Calculated properties

formula & space group & functional & energy above hull [meV/atom] & cohesive energy [eV/atom] & density [g/cm³] \\
\hline
monoclinic BaF$_{4}$ & #11 & r2SCAN & 12 & 3.63 & 5.04 \\